DFT results

Task: estimate the SCAN result for Ca3BiO6 (calcium bismuth oxide) (R-3, No. 148) (remark: doubtful: it includes the strain energy of another functional's geometry).
Answer: heat of formation -2.22 eV atom⁻¹

Task: estimate the r²SCAN result for MnIn2AlS6 (manganese indium aluminum sulfide) (C2/c, No. 15).
Answer: root-mean-square displacement of Mn along one axis at 298 K 0.099 Å, root-mean-square displacement of In along one axis at 298 K 0.103 Å, root-mean-square displacement of Al along one axis at 298 K 0.098 Å and root-mean-square displacement of S along one axis at 298 K 0.112 Å

Q: What does r²SCAN give for KPuF6 (P-31c)?
A: The splitting between the top valence band and the next same-spin band is 0.00 eV and the energy offset to the valence-band maximum of the other spin channel is 1.51 eV.

Task: estimate the r²SCAN result for intermetallic Ca2Pd2In (C2/c, No. 15) (remark: metallic, and in good metals electrons carry most of the heat).
Answer: electronic heat conductivity λe at 300 K by the Wiedemann–Franz–Lorenz law 37 W m-1 K-1, K/G 2.45, longitudinal speed of sound 4.09 km/s, S-wave velocity VS 2.10 km/s, average elastic wave velocity vm 2.35 km/s, θD 247 K and κL,min 0.57 W m-1 K-1